First-principles data

* C13H18N2O6 (P-1): r2SCAN+rVV10 shifted to the HSE06 gap refractive index at long wavelengths 1.71, electronic permittivity 2.94, refractive index at 589 nm 1.76, birefringence at long wavelengths 0.309, birefringence at 589 nm 0.368, Abbe number 21